Calculated properties

Crystal & Space group & Method & Normalized volume derivative of the magnetic moment, (V/M)(dM/dV) & Bulk modulus −V(∂P/∂V) [GPa] \\
\hline
tetragonal Rh$_4$MnTi$_5$ & P4/mmm & r²SCAN & 5.73 & 194 \\
tetragonal MgBa$_5$ & P4/mmm & r²SCAN & 0.23 & 9.7 \\